Computed values

We ran DFT (r2SCAN) on In5Rh2 (space group C2/m, No. 12) and found that its bulk modulus is 95 GPa.

When C5H12ClNO2 (space group P21, No. 4) is calculated with r2SCAN+rVV10, the mean on site force constant (C) is 826 N/m, the mean on site force constant (H) is 232 N/m, the mean on site force constant (O) is 501 N/m, the mean on site force constant (N) is 965 N/m and the mean on site force constant (Cl) is 43 N/m.